DFT results

crystal; space group; system; theory; average volume per atom [Å^3/atom]
OCl₂; I4₁/amd; external pressure of 0.5 GPa; HSE06+D3; 23.4
Mo₂PtNi; I4/mmm; -; GGA-PBEsol; 13.9
MoW₃O₁₂; Pm; -; HSE; 13.9